{"compound": "tetragonal Ti2Ir2Co2ZnAl", "space_group": "P-4m2", "method": "r²SCAN", "unit cell volume (Z = 1) [Å³]": 106.8}